compound  space group  method  result
Sr2Co4GaSi3  P4mm, #99  r²SCAN  shear modulus G 60.7 GPa; Young's modulus 145 GPa; Poisson coefficient 0.19; mass density 5.57 g cm⁻³; inverse volume compressibility 70.7 GPa; A_U 1.1
Sc4Pd2Cu  R-3m, #166  r²SCAN  average QTAIM charge of Sc 1.49 e; average QTAIM charge of Pd -2.37 e; average QTAIM charge of Cu -1.21 e